vdW-DF3-opt2 gives TlF (P4/nmm, No. 129) a volume of the conventional unit cell of 85.21 Å³ and a number of atoms in the cell of 4.
r²SCAN gives RbCrSe<sub>2</sub> (I-4m2, No. 119) a conventional cell volume (8 atoms) of 226.4 Å³ and a volume per atom of 28.30 Å³.
GFN1-xTB (tight binding) gives brookite TiO<sub>2</sub> a unit-cell volume (Z = 8) of 230.5 Å³.
r²SCAN predicts that Fe<sub>6</sub>Co<sub>9</sub>Cu (Pm-3m, No. 221) has a volume of the conventional unit cell of 181.1 Å³ and a number of formula units Z of 1.
rVV10 gives B11 TiAg (P4/nmm, No. 129) a unit cell volume of 70.64 Å³ and a number of formula units Z of 2.
r²SCAN gives Cs<sub>2</sub>SrClI<sub>3</sub> (Immm, No. 71) a unit-cell volume of 712.0 Å³ and a number of formula units Z of 2.
r²SCAN gives MnFe<sub>3</sub> (Fm-3m, No. 225) a unit cell volume (16 atoms) of 200.5 Å³ and a volume per atom of 12.53 Å³.
HSE predicts that Tl<sub>2</sub>SrO<sub>2</sub> (R-3m, No. 166) has a unit cell volume (hexagonal axes) of 324.9 Å³ and a number of formula units Z of 3.